Q: What does r²SCAN give for the (10-11) surface of YPt2B (P6_222) (terminated by a half layer of Y, with YPt beneath)?
A: The mean tensile surface stress (τ11 + τ22)/2 is 1.5 N/m.

Task: estimate the PBEsol result for La4Ag2PbGa (R-3m).
Answer: enthalpy of formation -0.4 eV per atom